First-principles data

- CoTi$_2$Te$_4$ in #12: hybrid DFT (HSE06) theoretical band gap E$_g$ 0.0 eV